First-principles data

Calculations on Mn2RuO6 in P42/mnm with DFT (r2SCAN) yield a net magnetic moment of 4.00 μB per formula unit.
Calculations on tetragonal rubidium iron tetrafluoride (RbFeF₄) in P4/mmm with r2SCAN+U yield a net magnetic moment of 0.00 μB per formula unit.
With DFT (r2SCAN), we obtain for tetragonal ZnPb₄F₁₀ in I4/mmm a net magnetic moment of 0.00 μB per formula unit.
With r2SCAN+rVV10, we obtain for hexagonal Ca₃C₂₄F₂ in P6/mmm a net magnetic moment of 0.00 μB per formula unit.
With DFT (r2SCAN), we obtain for tetragonal MgPb₃S₄ in P4/mmm a net magnetic moment of 0.00 μB per formula unit.
Calculations on tetragonal RhGaMnO₆ in P4₂nm with r2SCAN+U yield a net magnetic moment of 1.00 μB per formula unit.
With DFT (r2SCAN), we obtain for orthorhombic In₂NiSr in Cmcm a net magnetic moment of 0.00 μB per formula unit.
Calculations on tetragonal PdK₂Si₅S₁₂ in P4/mbm with DFT (r2SCAN) yield a net magnetic moment of 0.00 μB per formula unit.
Calculations on rhombohedral IrLa₆O₁₂ in R3̄ with mBEEF (remark: other calculations of this phase find no net moment) yield a net magnetic moment of 3.00 μB per formula unit.
With DFT (r2SCAN), we obtain for Y8NiCu2 in C2/m a net magnetic moment of 0.00 μB per formula unit.
With r2SCAN+rVV10, we obtain for Cs3Ga2AsSe3 in Pnma a net magnetic moment of 0.00 μB per formula unit.
Calculations on tetragonal TiSc₄N₄ in I4/m with DFT (r2SCAN) yield a net magnetic moment of 0.00 μB per formula unit.
With DFT (r2SCAN), we obtain for tetragonal PdSr₂H₅ in I4mm a net magnetic moment of 0.00 μB per formula unit.
With PBEsol+SOC, we obtain for tetragonal Al₃Ni₂Co₃Ti₂ in P4mm (remark: another spin order may be lower) a net magnetic moment of 1.41 μB per formula unit.
Calculations on monoclinic Cr₃O₅ in C2/c with r2SCAN+U yield a net magnetic moment of 8.0 μB per formula unit.
With r2SCAN+rVV10, we obtain for triclinic AlRbGe₃O₈ in P1̄ a net magnetic moment of 0.00 μB per formula unit.
Calculations on orthorhombic NbTiO₄ in F222 with DFT (r2SCAN) (remark: another spin order may be lower) yield a net magnetic moment of 0.72 μB per formula unit.
With DFT (r2SCAN), we obtain for rhombohedral Hg₂Zr₃CN in R3m a net magnetic moment of 0.00 μB per formula unit.
With DFT (r2SCAN), we obtain for rhombohedral Pt₂Ba₃ in R3̄ a net magnetic moment of 0.00 μB per formula unit.
With DFT-PBEsol, we obtain for cubic GaAlTi₆C in F4̄3m (remark: another spin order may be lower) a net magnetic moment of 1.89 μB per formula unit.
With DFT (r2SCAN), we obtain for orthorhombic LuBC in Cmcm a net magnetic moment of 0.00 μB per formula unit.
With DFT-PBE, we obtain for rhombohedral ScGdTe₂ in R3̄m (remark: another spin order may be lower) a net magnetic moment of 6.73 μB per formula unit.
Calculations on tetragonal Ni₂CaO₄ in I4₁/a with DFT-PBE (remark: other calculations of this phase find no net moment) yield a net magnetic moment of 2.00 μB per formula unit.
With hybrid DFT (HSE06), we obtain for tetragonal MnV₂GeN in I4/mcm (remark: doubtful; another spin order may be lower) a net magnetic moment of 2.09 μB per formula unit.